DFT results

Q: What does r2SCAN give for Pt2RhSi (space group Fmmm)?
A: The DOS at EF is 0.76 per eV per atom.

Task: estimate the r2SCAN+rVV10 result for In3Se2 (space group Fdd2).
Answer: DOS at EF 0.15 per eV per atom